1. Pr3SbO3 (C2/m): HSE06 (remark: 4f levels left out) theoretical band gap 1.2 eV